Computed values

r2SCAN+U with independent particles and r2SCAN+U's gap, at 589 nm gives NiO (nickel oxide) [#225] (on the r2SCAN+U structure) a refractive index (RI) of 2.43 and a birefringence magnitude of 0.000130. In experiments on NiO (Fm-3m), the refractive index is 2.37 (293 K) and the size of the birefringence is 0.003 (at 590 nm, thin layer, single antiferromagnetic domain below Néel temperature, optic axis [111], approximate). r2SCAN gives Pd3(AsO4)2 [#2] (at 300 K) a median phonon group velocity (heat-carrying modes, minimum-κ direction) of 1.3 km/s and a median lifetime of the phonons responsible for heat conduction along the hardest heat-flow direction of 23 ps. r2SCAN predicts that Ca2Mg3Al [R-3m] has a volume-normalized absorption cross section of a small nanosphere in water (400–700 nm) of 27 μm²/μm³ and a volume-normalized absorption cross section of a small nanosphere in water (700–1350 nm) of 3.5 μm²/μm³. r2SCAN predicts that Fe2Ni9Pd [P4/mmm] has a net magnetization of 1.13 T and a spin polarization at the Fermi level of -60 %.